Task: estimate the an independent-particle absorption spectrum (r²SCAN, shifted to G0W0's gap) result for rock-salt LiCl in Fm-3m (gap: G0W0, wavelength: 157, thickness: 500).
Answer: calculated offset of the absorption edge above E_g 0.00 eV, polarization anisotropy of the absorption onset 0.00 eV, linear absorption coefficient at a wavelength of 157 nm 0.00 per μm, theoretical maximum solar cell efficiency for a film 500 nm thick 0.0 % and reciprocal dispersive power 71.2

Task: estimate the r²SCAN+rVV10 result for TlYTe2 in R-3m, #166 (gap: own, wavelength: 2000, thickness: 500).
Answer: calculated offset of the absorption edge above E_g 1.40 eV, calculated E_P at the smallest direct gap 0.01 eV, polarization anisotropy of the absorption onset 0.04 eV, linear absorption coefficient at a wavelength of 2000 nm 0.00 per μm and theoretical maximum solar cell efficiency for a film 500 nm thick 5.2 %